Computed values

[r2SCAN] K2NiF4-type Sr₂VO₄: energy width ΔE of the transparent range above the lowest plasmon resonance = 1.08 eV, hyperbolic bandwidth = 0.87 eV, chroma in the L*a*b* color space = 8, CIELAB L* = 47, a* = -8, color coordinate b* = -1